Q: What does DFT (PBEsol) give for SrIrRhO6 (P-31m)?
A: The unit cell volume (18 atoms) is 245.7 Å³.

Task: estimate the HSE06 hybrid DFT result for CuCd₆ (#148).
Answer: conventional cell volume (hexagonal axes, 21 atoms) 434.1 Å³

Q: What does DFT (PBE) give for BaSrTi2Se6 (P4/mmm)?
A: The unit cell volume (10 atoms) is 258.3 Å³ and the volume per atom is 25.83 Å³.

Task: estimate the DFT (PBE) result for Zn₂Ir₃Ba (#191).
Answer: volume of the conventional unit cell (6 atoms) 111.1 Å³

Task: estimate the r2SCAN meta-GGA result for Ir₂Ru (#71).
Answer: volume of the conventional unit cell 83.77 Å³, number of formula units Z 2 and volume per atom 13.96 Å³

Task: estimate the r2SCAN meta-GGA result for Pd₄Li₄Ge (#139).
Answer: unit cell volume 246.8 Å³ and number of formula units Z 2

Task: estimate the DFT (PBEsol) result for GdNi2Pd2In (Imm2).
Answer: unit cell volume (Z = 2) 190.6 Å³

Task: estimate the N12-SX result for MgCa₂NAs (#123).
Answer: volume of the conventional unit cell 94.57 Å³ and number of atoms in the cell 5

Q: What does r2SCAN meta-GGA give for Ga₂Al₅As₄Bi₃ (#160)?
A: The unit cell volume (hexagonal axes) is 1117 Å³ and the number of formula units Z is 3.

Q: What does DFT (PBEsol) give for CoSi (#62)?
A: The unit cell volume is 90.21 Å³ and the number of formula units Z is 4.

Task: estimate the r2SCAN meta-GGA result for Re₂Mn₃O₁₂ (#148).
Answer: unit cell volume (hexagonal axes, 51 atoms) 532.4 Å³ and volume per atom 10.44 Å³

Q: What does PET-OMat-S (machine-learned potential) give for Ag?
A: The unit cell volume is 71.45 Å³ and the number of atoms in the cell is 4.

Q: What does r2SCAN meta-GGA give for wurtzite GaSb?
A: The volume of the conventional unit cell is 115.4 Å³ and the number of formula units Z is 2.

Task: estimate the r²SCAN+D3(BJ) result for ZrHfS₃Te (#156).
Answer: cell volume V 147.0 Å³ and number of formula units Z 1

Task: estimate the DFT (PBEsol) result for TlLaTa2O7 (P4/mmm).
Answer: unit cell volume (11 atoms) 165.8 Å³

Task: estimate the HSE06+D3(BJ) result for Hf₃S₅Se (#146).
Answer: cell volume V (hexagonal axes) 585.9 Å³, number of formula units Z 3 and volume per atom 21.70 Å³

Q: What does MACE-MPA-0 (machine-learned potential) give for Pb₃SnMn₂ (#42)?
A: The volume of the unit cell is 566.7 Å³ and the number of atoms in the cell is 24.

Q: What does r2SCAN meta-GGA give for Cu₃YBa₂O₇ (#47)?
A: The unit-cell volume is 172.1 Å³, the number of formula units Z is 1 and the volume per atom is 13.24 Å³.

Task: estimate the DFT-LDA result for CuRu₂Co (#123).
Answer: unit cell volume 47.53 Å³ and number of atoms in the cell 4

Q: What does MACE-MPA-0 (machine-learned potential) give for RuNiF₆ (#149)?
A: The unit cell volume is 96.99 Å³ and the number of atoms in the cell is 8.

Task: estimate the DFT (PBEsol) result for Zn2SnGeAs4 (Aem2).
Answer: unit cell volume 763.2 Å³ and number of atoms in the cell 32

Q: What does r²SCAN+rVV10 give for NiCrBaAs₂ (#119) (remark: doubtful)?
A: The unit cell volume (Z = 2) is 207.3 Å³.

Q: What does r2SCAN meta-GGA give for Zn₄Au₄AgMgBa₂ (#12)?
A: The volume of the unit cell (24 atoms) is 535.0 Å³ and the volume per atom is 22.29 Å³.

Task: estimate the HSE06 hybrid DFT result for Cu₂Ti (#191).
Answer: volume of the conventional unit cell (Z = 1) 39.69 Å³ and volume per atom 13.23 Å³